NiBiLaBaO6 (P1, triclinic) was studied in r²SCAN+U and HSE06 (remark: signs depend on the cell's orientation), where its piezoelectric matrix element d11 (strain-charge form) equals -4.2 pC/N, its piezoelectric matrix element d12 (strain-charge form) equals 1.7 pC/N, its piezoelectric matrix element d13 (strain-charge form) equals -0.3 pC/N, its piezoelectric matrix element d14 (strain-charge form) equals 0.0 pC/N, its piezoelectric matrix element d15 (strain-charge form) equals -1.3 pC/N and its piezoelectric matrix element d16 (strain-charge form) equals 3.7 pC/N.

Within r2SCAN, Pb3Zn3(TeO6)(PO4)2 (P321) (remark: signs depend on the cell's orientation) is found to have a piezoelectric matrix element d11 (strain-charge form) of 7.4 pC/N and a piezoelectric matrix element d14 (strain-charge form) of 10.5 pC/N.

Zn2Ge2As3P (C2, monoclinic) was studied in r2SCAN (remark: signs depend on the cell's orientation), where its piezoelectric matrix element d34 (strain-charge form) equals -1.4 pC/N and its piezoelectric matrix element d36 (strain-charge form) equals -0.6 pC/N.

Within r²SCAN+U and HSE06, CaFeO2 (P-421m) (remark: signs depend on the cell's orientation) is found to have a piezoelectric matrix element d14 (strain-charge form) of 20.3 pC/N and a piezoelectric matrix element d36 (strain-charge form) of 7.5 pC/N.

Within r2SCAN, chalcopyrite AlCuS2 (remark: signs depend on the cell's orientation) is found to have a piezoelectric matrix element d14 (strain-charge form) of 2.7 pC/N and a piezoelectric matrix element d36 (strain-charge form) of 2.2 pC/N.

Within r2SCAN, Zn2PtO4 (P4322) (remark: signs depend on the cell's orientation) is found to have a piezoelectric matrix element d14 (strain-charge form) of 0.3 pC/N.

Within r2SCAN, AlCuSeS (Cc, monoclinic) (remark: signs depend on the cell's orientation) is found to have a piezoelectric matrix element d11 (strain-charge form) of -1.3 pC/N, a piezoelectric matrix element d12 (strain-charge form) of -0.1 pC/N, a piezoelectric matrix element d13 (strain-charge form) of 0.6 pC/N, a piezoelectric matrix element d15 (strain-charge form) of -2.1 pC/N, a piezoelectric matrix element d24 (strain-charge form) of 2.2 pC/N and a piezoelectric matrix element d26 (strain-charge form) of -0.1 pC/N.

wurtzite-stannite MgCu2SiSe4 was studied in r2SCAN (remark: signs depend on the cell's orientation), where its piezoelectric matrix element d15 (strain-charge form) equals -2.3 pC/N, its piezoelectric matrix element d24 (strain-charge form) equals -2.9 pC/N, its piezoelectric matrix element d31 (strain-charge form) equals -1.7 pC/N, its piezoelectric matrix element d32 (strain-charge form) equals -1.4 pC/N and its piezoelectric matrix element d33 (strain-charge form) equals 3.0 pC/N.

Within r²SCAN+U and HSE06, Cr3B7O13Br (F-43c) (remark: signs depend on the cell's orientation) is found to have a piezoelectric matrix element d14 (strain-charge form) of 5.4 pC/N.

Within r²SCAN+rVV10 and r²SCAN, AlGaMgTe3Se (P1, triclinic) (remark: signs depend on the cell's orientation) is found to have a piezoelectric matrix element d11 (strain-charge form) of -0.2 pC/N, a piezoelectric matrix element d12 (strain-charge form) of -0.2 pC/N, a piezoelectric matrix element d13 (strain-charge form) of 0.6 pC/N, a piezoelectric matrix element d14 (strain-charge form) of 3.1 pC/N, a piezoelectric matrix element d15 (strain-charge form) of 0.1 pC/N and a piezoelectric matrix element d16 (strain-charge form) of -0.3 pC/N.

ordered FeSe0.5S0.5 (P4mm, tetragonal) was studied in r²SCAN+rVV10 and HSE06 (remark: signs depend on the cell's orientation), where its piezoelectric matrix element d15 (strain-charge form) equals -2.2 pC/N, its piezoelectric matrix element d31 (strain-charge form) equals -0.9 pC/N and its piezoelectric matrix element d33 (strain-charge form) equals 0.5 pC/N.